Simulation summary

Q: What does r2SCAN+rVV10 give for orthorhombic TaOF3 (No. 63)?
A: The heat capacity at constant volume (50 K) is 21.0 J/(mol K), the heat capacity at constant volume (100 K) is 50.5 J/(mol K), the heat capacity at constant volume (200 K) is 83.5 J/(mol K), the heat capacity at constant volume (298 K) is 99.0 J/(mol K), the heat capacity at constant volume (600 K) is 116.5 J/(mol K) and the heat capacity at constant volume (1000 K) is 121.5 J/(mol K).

Q: What does r2SCAN give for A-site-ordered spinel CuGaCr4S8?
A: The heat capacity at constant volume (50 K) is 45 J/(mol K), the heat capacity at constant volume (100 K) is 144 J/(mol K), the heat capacity at constant volume (200 K) is 263 J/(mol K), the heat capacity at constant volume (298 K) is 305 J/(mol K), the heat capacity at constant volume (600 K) is 337 J/(mol K) and the heat capacity at constant volume (1000 K) is 344 J/(mol K).